Simulation summary

r2SCAN+rVV10 run on C20H14BN in P21 finished: N 2p orbital occupancy per atom = 3.6, nitrogen 2p band centre (filled states only, valence band top at zero) = -6.51 eV
HSE06 with spin–orbit coupling run on Zn3SeS2 in Cc, p-type carriers finished: Seebeck coefficient α for a doping density of 1e+18/cm³ at 300 K = 516 μV K⁻¹, Seebeck coefficient α for a doping density of 1e+19/cm³ at 300 K = 324 μV K⁻¹, Seebeck coefficient α for a doping density of 1e+20/cm³ at 300 K = 161 μV K⁻¹, Seebeck coefficient α for a doping density of 1e+21/cm³ at 300 K = 61 μV K⁻¹
TPSS run on TaNiGa in F-43m, +1% biaxial strain in the (001) plane finished: elastic strain energy = 2.815 meV per atom, half-trace of the in-plane stress tensor (compression negative) = 3.093 GPa
r2SCAN+rVV10 run on Na2O(110) on top of Cu3TaS4(110) finished: ideal work of separation = 1.07 J m⁻², shortest nearest-neighbour distance across the interface = 1.80 angstrom, potential step due to the interface dipole = -3.06 eV
PBEsol run on PdCu4 in I4/m, uniaxial strain ε = +0.75% along [001] finished: lowest optical-branch frequency at the BZ center (negative for an imaginary mode) = 149.0 cm-1
TM run on YAlSn2 in P4/mmm, neutral H at an interstitial site (H(i)), 32-atom host supercell, chemical potentials taken from the elemental phases (remark: doubtful: it includes the strain energy of another functional's geometry) finished: defect formation energy = 0.66 eV
r2SCAN run on Sc2NbZn6 in P6/mmm finished: reflectance at 450 nm = 49 %, reflectance at 550 nm = 48 %, reflectance at 633 nm = 50 %, reflectance at 650 nm = 51 %
r2SCAN run on Sr5Ga2As in I4/mcm finished: electric field gradient V_zz at Ga = -4.47 ×10²¹ V/m², gallium electric field gradient (EFG) asymmetry parameter = 0.84, absolute value of eQV_zz/h at the gallium nucleus = 18.5 MHz, highest-frequency Ga NQR line = 10.3 MHz, electric field gradient V_zz at As = 2.47 ×10²¹ V/m², arsenic electric field gradient (EFG) asymmetry parameter = 0.00
HSE06 run on AgCu2PS4 in Pmn21 finished: theoretical E_g = 2.44 eV
r2SCAN with spin–orbit coupling run on Ruddlesden-Popper Sr2TiO4 in I4/mmm, electrons finished: (PF/τ)_max (300 K) = 9.3 ×10¹⁰ W/(m K² s), (PF/τ)_max (600 K) = 18 ×10¹⁰ W/(m K² s), (PF/τ)_max (900 K) = 26 ×10¹⁰ W/(m K² s)
r2SCAN run on alpha-NaAlO2 in R-3m, temperature: 300, grain: 20 finished: c-axis phonon thermal conductivity κ_ph at T = 300 K (Boltzmann transport equation, r²SCAN meta-GGA) = 13.26 W m-1 K-1
r2SCAN+rVV10 with HSE06 band edges run on hexagonal CdS(11-20)/Ag2GeS3(100) heterointerface finished: valence band step from Ag2GeS3 to CdS = -0.0654 eV, conduction band step from Ag2GeS3 to CdS = 0.505 eV
r2SCAN run on Ta2Be3Al in P63/mmc finished: shortest Be–Be bond length = 2.19 angstrom, shortest Be–Al bond length = 2.42 angstrom, shortest Ta–Be bond length = 2.73 angstrom
r2SCAN+U run on CsVF5 in C2/c finished: saturation magnetization = 0.089 T
r2SCAN+U run on CaMnF6 in Fm-3m finished: average volume per atom = 16.6 Å³ per atom
LDA run on YAgTe2 in P-3m1 finished: average volume per atom = 26.2 Å³ per atom